Calculations on Y2FeNi in Amm2 with DFT-r2SCAN yield a bulk modulus B_0 of 69 GPa.